First-principles data

With r²SCAN with HSE06 band edges, we obtain for the ScCu₂Ga/c-BN(110) contact (remark: this method failed its lab check) an n-SBH of 2.67 eV and a p-SBH of 3.11 eV.
Calculations on Pd(001) deposited on corundum-structured Al₂O₃(0001) with r²SCAN+rVV10 with HSE06 band edges yield an n-SBH of 5.55 eV.
Calculations on the ZrN(100)/1L-SnO junction with r²SCAN+rVV10 with HSE06 band edges (remark: this method failed a lab check: a barrier's change between two contacts, against spectra) yield an n-SBH of 1.052 eV and a p-SBH of 2.936 eV.
Calculations on monolayer GaTe on NbSe2 with r²SCAN+rVV10 with HSE06 band edges (remark: this method failed a lab check: a barrier's change between two contacts, against spectra) yield an n-SBH of 1.653 eV and a p-SBH of 0.469 eV.
Calculations on the Ti₂N/GaN(101̄0) contact with r²SCAN with HSE06 band edges (remark: this method failed its lab check) yield an n-SBH of 0.79 eV and a p-SBH of 2.37 eV.
Calculations on the Ti(112̄0)/1L-MoS₂ junction with r²SCAN+rVV10 with HSE06 band edges (remark: the sheet didn't stay whole; this method failed a lab check: a barrier's change between two contacts, against spectra) yield an n-SBH of 1.151 eV and a p-SBH of 0.926 eV.
With r²SCAN+rVV10 with HSE06 band edges, we obtain for cubic BP(110) covered by C15 YNi₂(111) (remark: this method failed a lab check: a barrier's change between two metals on one substrate) an n-SBH of 1.28 eV and a p-SBH of 0.668 eV.
Calculations on orthorhombic Ba₂ZnAs₂(010) covered by hexagonal PtSn(101̄1) with r²SCAN+rVV10 with HSE06 band edges (remark: this method failed a lab check: a barrier's change between two metals on one substrate) yield an n-SBH of 0.331 eV and a p-SBH of 0.786 eV.